Simulation summary

## Li4Al3Ge3O12Cl in P-43n
r2SCAN results
minimum Al–O interatomic distance: 1.75 Å
minimum Ge–O interatomic distance: 1.75 Å
minimum Li–O interatomic distance: 2.00 Å
minimum Li–Cl interatomic distance: 2.56 Å

## K<sub>3</sub>LuF<sub>6</sub> in C2/m
r2SCAN results
minimum Lu–F interatomic distance: 2.13 Å
minimum K–F interatomic distance: 2.57 Å

## Mn<sub>3</sub>Si in Pm-3n
r2SCAN results
Mn–Mn nearest-neighbor distance: 2.34 Å
minimum Mn–Si interatomic distance: 2.61 Å

## ScZr<sub>4</sub>In<sub>5</sub> in P4/mmm
r2SCAN results
minimum Zr–In interatomic distance: 3.13 Å
minimum Sc–In interatomic distance: 3.14 Å